| Crystal | Space group | System | Theory | Remark | Result | observed |
|---|---|---|---|---|---|---|
| Au10In3 crystal | - | - | r²SCAN | - | volumetric change from elements to compound -6.59 %; formation enthalpy -165 kJ/mol; E_hull (compound itself excluded from the hull) -1.6 kJ/mol; Young's modulus E 48.6 GPa; modulus of hydrostatic compression 131 GPa; modulus of elasticity in shear 17 GPa | - |
| NiTiZr2 | P4/mmm, no. 123 | - | GGA-PBEsol | - | lowest optical-branch frequency at the BZ center (negative for an imaginary mode) 113.3 cm^-1; mean linear thermal expansivity at 300 K 11.22 ppm/°C; Grüneisen parameter at 300 K 1.795; isobaric heat capacity Cp at T = 300 K 100.24 J/(mol K); entropy at 298.15 K 151.64 J/(mol K) | - |
| Rh4RuEu2B4 | Fmmm, no. 69 | - | r²SCAN | - | distance to the convex hull 9 meV/atom; energy of cohesion 5.85 eV/atom; N(EF) 0.63 per eV per atom; band value of the electronic specific heat coefficient 16.4 mJ/(mol K²); ρ 9.33 g/cc | - |
| (010)-oriented NiFeTi4 surface | Cmmm, no. 65 | 14.3 Å film | PBEsol+DMFT | - | Sommerfeld coefficient γ 29.532 mJ/(mol K²) | - |
| Gd2Co7-type Ni7La2 | - | - | r²SCAN | - | distance to the convex hull 0.0 meV/atom; energy of cohesion 4.75 eV/atom; N(EF) 0.66 per eV per atom; band value of the electronic specific heat coefficient 14.04 mJ/(mol K²); ρ 8.66 g/cc | Ni7La2 (Ce2Ni7 type, P63/mmc): density 8.36 g/cm³ (X-ray density, X-ray powder diffraction) |
| Ca4Cs3F12 | Im-3m, no. 229 | - | r²SCAN | - | distance to the convex hull 80 meV/atom; energy of cohesion 4.65 eV/atom; N(EF) 0.87 per eV per atom; band value of the electronic specific heat coefficient 39.1 mJ/(mol K²); ρ 3.54 g/cc | - |
| IrLa4PSe2 | P2/m, no. 10 | - | r²SCAN+rVV10 | - | distance to the convex hull 48 meV/atom; energy of cohesion 5.96 eV/atom; N(EF) 0.77 per eV per atom; band value of the electronic specific heat coefficient 14.48 mJ/(mol K²); ρ 6.96 g/cc; ΔHf (incl. SOC) -1.771 eV/atom | - |
| PtScAs | F-43m, no. 216 | - | PET-OMAD-S (machine-learned potential) | - | lowest optical-branch frequency at the BZ center (negative for an imaginary mode) 152.4 cm^-1; mean linear thermal expansivity at 300 K 9.297 ppm/°C; Grüneisen parameter at 300 K 1.666; isobaric heat capacity Cp at T = 300 K 71.28 J/(mol K); entropy at 298.15 K 101.31 J/(mol K) | - |
| AuAgRhY3Mg3 | P-6, no. 174 | - | PBEsol+DMFT | - | Sommerfeld coefficient γ 19.089 mJ/(mol K²) | - |
| Mn5B2As | I4/mcm, no. 140 | - | r²SCAN | - | distance to the convex hull 79 meV/atom; energy of cohesion 4.22 eV/atom; N(EF) 0.61 per eV per atom; band value of the electronic specific heat coefficient 11.44 mJ/(mol K²); ρ 7.24 g/cc | - |
| Ca2V2O7 | C2/m | - | r²SCAN | - | lowest optical-branch frequency at the BZ center (negative for an imaginary mode) 117.1 cm^-1; mean linear thermal expansivity at 300 K 2.830 ppm/°C; Grüneisen parameter at 300 K 0.314; isobaric heat capacity Cp at T = 300 K 204.1 J/(mol K); entropy at 298.15 K 221.9 J/(mol K) | Ca2V2O7 (P-1): heat capacity 213.9 J/(mol K) (298 K), standard entropy 220.5 J/(mol K) (298 K) |
| Ag2GeS3 | Imm2 | - | r²SCAN | - | molar heat capacity at constant volume at 50 K 55.2 J/(mol K); molar heat capacity at constant volume at 100 K 91.8 J/(mol K); molar heat capacity at constant volume at 200 K 126.6 J/(mol K); molar heat capacity at constant volume at 298 K 138.0 J/(mol K); molar heat capacity at constant volume at 600 K 146.4 J/(mol K); molar heat capacity at constant volume at 1000 K 148.8 J/(mol K) | - |
| Ta4Si metallic glass | - | - | r²SCAN | a learned potential made the glass | N(EF) 0.66 per eV per atom; noninteracting Sommerfeld coefficient 1.8 ×10⁻⁴ k_B/K per atom | - |
| Ir2CoSi6 | P-3m1, no. 164 | - | PBEsol+DMFT | - | Sommerfeld coefficient γ 7.128 mJ/(mol K²) | - |
| CaRhAs2 | I4/mmm | - | r²SCAN | - | distance to the convex hull 70 meV/atom; energy of cohesion 4.18 eV/atom; N(EF) 0.45 per eV per atom; band value of the electronic specific heat coefficient 4.24 mJ/(mol K²); ρ 6.06 g/cc | - |
| ScRbS2 | R-3m, no. 166 | - | r²SCAN | - | molar heat capacity at constant volume at 50 K 26.0 J/(mol K); molar heat capacity at constant volume at 100 K 58.4 J/(mol K); molar heat capacity at constant volume at 200 K 84.8 J/(mol K); molar heat capacity at constant volume at 298 K 92.4 J/(mol K); molar heat capacity at constant volume at 600 K 98.0 J/(mol K); molar heat capacity at constant volume at 1000 K 99.2 J/(mol K) | - |
| Ir2MnCa2 | Immm, no. 71 | - | r²SCAN | - | distance to the convex hull 0.0 meV/atom; energy of cohesion 4.78 eV/atom; N(EF) 0.46 per eV per atom; band value of the electronic specific heat coefficient 5.40 mJ/(mol K²); ρ 8.33 g/cc; E_coh with spin-orbit coupling 4.48 eV/atom | - |
| Au2PdRhSr8 | P2/m, no. 10 | - | r²SCAN | - | distance to the convex hull 16 meV/atom; energy of cohesion 3.01 eV/atom; N(EF) 0.62 per eV per atom; band value of the electronic specific heat coefficient 17.5 mJ/(mol K²); ρ 4.58 g/cc; ΔHf (incl. SOC) -0.447 eV/atom | - |
| Zn5CoTi6 | Immm, no. 71 | - | r²SCAN | - | distance to the convex hull 41 meV/atom; energy of cohesion 3.59 eV/atom; N(EF) 0.42 per eV per atom; band value of the electronic specific heat coefficient 11.9 mJ/(mol K²); ρ 6.21 g/cc | - |
| In6NiCa | P4/mmm, no. 123 | - | r²SCAN | - | distance to the convex hull 43 meV/atom; energy of cohesion 2.90 eV/atom; N(EF) 0.32 per eV per atom; band value of the electronic specific heat coefficient 6.00 mJ/(mol K²); ρ 6.74 g/cc | - |
| Hf6O | R-3 | - | r²SCAN | - | molar heat capacity at constant volume at 50 K 63.0 J/(mol K); molar heat capacity at constant volume at 100 K 119.0 J/(mol K); molar heat capacity at constant volume at 200 K 152.6 J/(mol K); molar heat capacity at constant volume at 298 K 163.8 J/(mol K); molar heat capacity at constant volume at 600 K 171.5 J/(mol K); molar heat capacity at constant volume at 1000 K 173.6 J/(mol K) | - |
| GaAu | Cmcm, no. 63 | - | r²SCAN | - | distance to the convex hull 34 meV/atom; energy of cohesion 3.32 eV/atom; N(EF) 0.30 per eV per atom; band value of the electronic specific heat coefficient 1.42 mJ/(mol K²); ρ 11.92 g/cc; ΔHf (incl. SOC) -0.199 eV/atom | - |
| RhSn2 | I4/mcm | -2% biaxial strain in the (110) plane | PBEsol+DMFT | - | Sommerfeld coefficient γ 2.892 mJ/(mol K²) | - |
| Ba5RhIn | C2/c | - | r²SCAN | - | distance to the convex hull 51 meV/atom; energy of cohesion 2.84 eV/atom; N(EF) 0.73 per eV per atom; band value of the electronic specific heat coefficient 12.11 mJ/(mol K²); ρ 4.45 g/cc | - |